r²SCAN+rVV10 gives K2AuBr7 (I4/mmm) an energy above hull of 72 meV/atom, a cohesive energy of 2.45 eV/atom, a density of 4.00 g/cm³ and a formation energy with spin-orbit coupling of -0.844 eV/atom.
r²SCAN+rVV10 gives CsRbKSb (P-3m1) an energy above hull of 23 meV/atom, a cohesive energy of 1.89 eV/atom, a density of 3.32 g/cm³ and a formation energy with spin-orbit coupling of -0.559 eV/atom.
r2SCAN gives ZnSeF (C2) an energy above hull of 117 meV/atom, a cohesive energy of 3.09 eV/atom and a density of 4.30 g/cm³.
r²SCAN+U+rVV10 gives BaSr₂MnCl₈ (P2/m) an energy above hull of 98 meV/atom and a density of 3.00 g/cm³.
r²SCAN+rVV10 gives Rb₂MnZrS₄ (Fddd) an energy above hull of 112 meV/atom, a cohesive energy of 4.41 eV/atom and a density of 3.05 g/cm³.
r2SCAN gives Li₂PbUSe₄ (P2/m) an energy above hull of 29 meV/atom, a cohesive energy of 3.98 eV/atom and a density of 6.46 g/cm³.
r²SCAN+rVV10 gives SnTaNbO6 (Cm) an energy above hull of 104 meV/atom, a cohesive energy of 6.57 eV/atom, a density of 6.22 g/cm³ and a formation energy with spin-orbit coupling of -2.605 eV/atom.
r2SCAN predicts that KErP₄O₁₂ (P2₁) (remark: 4f levels left out) has an energy above hull of 5 meV/atom and a density of 3.72 g/cm³.
r2SCAN gives CsNaRu2O8 (C2/m) an energy above hull of 30 meV/atom, a cohesive energy of 4.27 eV/atom and a density of 3.50 g/cm³.
r2SCAN gives CuInO(PO₄) (Pnma) an energy above hull of 15 meV/atom, a cohesive energy of 4.85 eV/atom and a density of 5.07 g/cm³.
r²SCAN+rVV10 predicts that C₁₀H₁₂Cl₂CuO₆ (C2/c) has an energy above hull of 262 meV/atom, a cohesive energy of 4.60 eV/atom and a density of 1.96 g/cm³.
r2SCAN gives BiMgAtO₆ (P312) an energy above hull of 99 meV/atom, a density of 7.29 g/cm³ and a formation energy with spin-orbit coupling of -0.969 eV/atom.
r²SCAN+U+rVV10 predicts that Fe7Sb10O18Br8 (P-1) has an energy above hull of 0.0 meV/atom, a density of 5.20 g/cm³ and a formation energy with spin-orbit coupling of -1.346 eV/atom.
r²SCAN+rVV10 gives CsPbSeF (R3̄m) an energy above hull of 90 meV/atom, a cohesive energy of 3.57 eV/atom, a density of 5.80 g/cm³ and a formation energy with spin-orbit coupling of -1.652 eV/atom.
r²SCAN+rVV10 predicts that RbIrHCl₆ (Pm) has an energy above hull of 47 meV/atom, a cohesive energy of 3.10 eV/atom, a density of 3.56 g/cm³, a formation energy with spin-orbit coupling of -1.046 eV/atom and a cohesive energy with spin-orbit coupling of 3.01 eV/atom.
r²SCAN+rVV10 gives KCuTe (P6̄m2) an energy above hull of 10 meV/atom, a cohesive energy of 3.20 eV/atom, a density of 4.53 g/cm³ and a formation energy with spin-orbit coupling of -0.672 eV/atom.
r2SCAN predicts that Eu(OH)Br (C2/m) has an energy above hull of 0.0 meV/atom, a cohesive energy of 4.31 eV/atom and a density of 5.15 g/cm³.
r2SCAN gives NaSn₂(PO₄)₃ (R3̄c) an energy above hull of 0.0 meV/atom, a cohesive energy of 5.15 eV/atom, a density of 3.75 g/cm³ and a formation energy with spin-orbit coupling of -2.265 eV/atom.
r²SCAN+rVV10 predicts that C32H32N2 (P-1) has an energy above hull of 135 meV/atom, a cohesive energy of 5.05 eV/atom and a density of 1.33 g/cm³.
r²SCAN+rVV10 gives K2Au2Se3 (C2/c) an energy above hull of 51 meV/atom, a cohesive energy of 3.19 eV/atom, a density of 5.82 g/cm³ and a formation energy with spin-orbit coupling of -0.673 eV/atom.
r²SCAN+rVV10 gives Na₂PbGeCl₆ (R3) an energy above hull of 49 meV/atom, a cohesive energy of 3.27 eV/atom, a density of 3.31 g/cm³ and a formation energy with spin-orbit coupling of -1.507 eV/atom.
When Sr3Al2N4 (orthorhombic) is measured, the density is 4.38 g/cm³ (single crystal, calculated from lattice parameters). r2SCAN gives Sr₃Al₂N₄ (Pnna) an energy above hull of 0.0 meV/atom, a cohesive energy of 4.74 eV/atom and a density of 4.39 g/cm³.
r2SCAN predicts that Na₂ZnRhF₇ (Imma) has an energy above hull of 0.0 meV/atom, a cohesive energy of 3.88 eV/atom and a density of 4.13 g/cm³.
r2SCAN gives SrNbVO₆ (P3) an energy above hull of 47 meV/atom, a cohesive energy of 6.26 eV/atom and a density of 4.42 g/cm³.
r2SCAN gives NdSmO₂Cl₂ (P4mm) (remark: 4f levels left out) an energy above hull of 2 meV/atom and a density of 6.03 g/cm³.
r2SCAN predicts that PuCoSb (F4̄3m) has an energy above hull of 126 meV/atom, a cohesive energy of 4.06 eV/atom, a density of 10.81 g/cm³ and a formation energy with spin-orbit coupling of -0.567 eV/atom.
r²SCAN+rVV10 predicts that NaGaBr₃ (P2₁/m) has an energy above hull of 0.0 meV/atom, a cohesive energy of 2.98 eV/atom and a density of 3.67 g/cm³.
r²SCAN+rVV10 predicts that BaCaSnBr6 (P42nm) has an energy above hull of 83 meV/atom, a cohesive energy of 3.68 eV/atom, a density of 3.79 g/cm³ and a formation energy with spin-orbit coupling of -1.806 eV/atom.
r²SCAN+U gives Na2Ni2RuO6 (C2/m) an energy above hull of 45 meV/atom and a density of 4.84 g/cm³.
r²SCAN+U gives CaV₂O₄ (C222₁) an energy above hull of 9 meV/atom and a density of 4.62 g/cm³.
r²SCAN+rVV10 gives NaTl3Pa2Te6 (C2/m) an energy above hull of 38 meV/atom, a cohesive energy of 3.88 eV/atom, a density of 7.30 g/cm³ and a formation energy with spin-orbit coupling of -0.767 eV/atom.
r²SCAN+rVV10 gives Sn₃PS₄Cl₃ (R3) an energy above hull of 89 meV/atom, a cohesive energy of 3.42 eV/atom, a density of 3.17 g/cm³ and a formation energy with spin-orbit coupling of -0.668 eV/atom.